Computed values

Y3Mg3PtGa2 [P-62m, no. 189]
functional: DFT-r2SCAN
unscreened plasma energy of free electrons: 3.32 eV
least unscreened plasma energy over polarisations: 2.56 eV
lowest plasmon: 12.97 eV
plasmonic quality −ε1/ε2 at 633 nm: 0.15
sunlight absorbed by an opaque piece: 42 %
daylight through a 10 nm film: 24 %

Sc3Mg2Pd4 [P-3m1]
functional: DFT-r2SCAN
unscreened plasma energy of free electrons: 3.64 eV
least unscreened plasma energy over polarisations: 3.20 eV
lowest plasmon: 11.37 eV
plasmonic quality −ε1/ε2 at 633 nm: 0.51
sunlight absorbed by an opaque piece: 37 %
daylight through a 10 nm film: 42 %

LiCa3OsO6 [R-3c, no. 167]
functional: vdW-DF3-opt2
calculated band gap: 0.71 eV

TbRu2B2 [I4/mmm], -1.5% uniaxial strain along [110]
functional: DFT-HSE06
calculated band gap: 0.00 eV

Y5Sb4P [I4/mmm, no. 139]
functional: r2SCAN+rVV10
remark: metallic, and in good metals electrons carry most of the heat
bulk over shear modulus: 1.57
longitudinal sound speed: 4.74 km/s
transverse sound speed: 2.78 km/s
mean sound speed: 3.08 km/s
Debye temperature: 302 K
minimum lattice thermal conductivity: 0.62 W/(m K)

Zr2Mo3Si4 [Pnma]
functional: DFT-r2SCAN
states at the Fermi level per eV per atom of its element (Zr 4d): 0.63
states at the Fermi level per eV per atom of its element (Mo 4d): 0.90
states at the Fermi level per eV per atom of its element (Si 3p): 0.11

MnCoSi2 [P4/mmm, no. 123], neutral Co-on-Si antisite defect (Co_{Si}), 32-atom cell
functional: SOGGA
density of states within about 0.4 eV of the Fermi level: 0.583 states/eV per atom
spin polarisation near the Fermi level: -10.54 %
net spin moment of the cell: 1.426 μB
largest spin moment on one atom: 0.761 μB

YRhIrIn [F-43m, no. 216]
functional: DFT-r2SCAN
mean Bader basin volume (Y): 13.0 Å³
mean Bader basin volume (Rh): 19.8 Å³
mean Bader basin volume (Ir): 23.3 Å³
mean Bader basin volume (In): 16.3 Å³

Sc4CoNi3 [P4/mmm]
functional: DFT-r2SCAN
magnetic moment: 0.00 μB per atom

MgAl2O4(110) [Fd-3m]/SrTiO3(110) [Pm-3m]
functional: r2SCAN+rVV10 with HSE06 band edges
valence offset (film less substrate): -0.44 eV
conduction offset (film less substrate): 3.50 eV

cubic perovskite BaNbO3 [Pm-3m, no. 221]
functional: DFT-r2SCAN
resistivity at 300 K of a square wire 8 nm wide in r2SCAN, with any correction for spin-orbit coupling: 20.6 μΩ cm
Drude lifetime of the electrons at 300 K in r2SCAN, with any correction for spin-orbit coupling: 22.6 fs
phonon-limited resistivity at 77 K by Ziman's formula in r2SCAN, with any correction for spin-orbit coupling: 0.51 μΩ cm
plasma energy in r2SCAN, with any correction for spin-orbit coupling: 4.67 eV
rise of the phonon-limited resistivity with temperature at 300 K in r2SCAN, with any correction for spin-orbit coupling: 0.504 % per K
ratio of the highest to the lowest resistivity by direction in r2SCAN, with any correction for spin-orbit coupling: 1.00

YMnFeO5 [Pbam, no. 55]
functional: DFT-HSE06
sizes of the largest moments within atomic spheres (Fe): 3.88 μB
sizes of the largest moments within atomic spheres (Mn): 2.57 μB
sizes of the largest moments within atomic spheres (O): 0.22 μB

chalcopyrite-type ZnSiP2, -1.6% biaxial strain in the (110) plane
functional: GLLB-SC
electron effective mass: 0.36 electron masses
experimental value: unstrained ZnSiP2 (I-42d): electron mass 0.11 m_e (300 K, Hall effect)

LaCuHf2N4 [Cmcm, no. 63], vacancy on the N sublattice (V_{N}), site 4c at 0 0.44 0.25
functional: DFT-HSE06
remark: further charges may be stable
transition level above valence band (+2/+1): 0.17 eV
transition level below conduction band (+2/+1): 0.84 eV
transition level above valence band (+1/0): 1.01 eV
transition level below conduction band (+1/0): 0.00 eV

Ba3Zn4Si2 [C2/m, no. 12]
functional: DFT-r2SCAN
states at the Fermi level: 0.49 per eV per atom

PdS(001) [P4_2/m] with a HfC(100) [Fm-3m] overlayer
functional: r2SCAN+rVV10
remark: this method failed a lab check: work of separation
work of separation: 1.96 J/m²

KPuSnF6 [P3, no. 143]
functional: DFT-r2SCAN
energy above hull: 62 meV/atom
cohesive energy: 4.71 eV/atom
density: 6.18 g/cm³
formation energy with spin-orbit coupling: -3.271 eV/atom

In0.5Al0.5As0.875P0.125/In0.6875Ga0.3125As0.8125P0.1875 on InP(001)
functional: HSE06 + spin-orbit coupling
electron barrier from the first layer into the second: -0.584 eV
hole barrier from the first layer into the second: -0.261 eV
calculated first layer's gap: 1.506 eV
calculated second layer's gap: 0.660 eV

NiAl(110) deposited on B-terminated aluminium diboride-type MgB2(0001)
functional: r2SCAN+rVV10
work of separation: 3.99 J/m²
work of adhesion (at most twice the metal's surface energy): 3.99 J/m²
contact angle: 4 degrees
spacing: 1.76 Å

NbVW2 [Fm-3m, no. 225]
functional: DFT-HSE06
lowest optical phonon at the zone centre (negative if imaginary): 156.7 cm⁻¹

SrPdZn [Pnma]
functional: DFT-r2SCAN
elastic constant (C44): 35.2 GPa
elastic constant (C55): 26.0 GPa
elastic constant (C66): 22.4 GPa

Ca2Hf7O16 [R-3, no. 148], H at an interstitial site (H_{i}), in the growth that favours it most
functional: r2SCAN with HSE06 band edges
remark: further charges may be stable
formation energy with Fermi level in mid gap: 1.23 eV

NaPrTe2 [Fd-3m, no. 227]
functional: r2SCAN+rVV10
bulk modulus: 33 GPa

Pd6Ag5Bi [Cmmm, no. 65]
functional: DFT-r2SCAN
electrons per atom (filled shells, Bi 6p): 3.1
band centre from the Fermi level (filled shells, Bi 6p): -4.35 eV